DFT results

TiPd2 (space group I4/mmm)
functional: r2SCAN
cell volume (Z = 2): 91.70 Å³
volume per atom: 15.28 Å³

CdMgS2 (space group R3m)
functional: PBEsol
cell volume (hexagonal axes): 568.7 Å³
number of formula units Z: 6
volume per atom: 23.69 Å³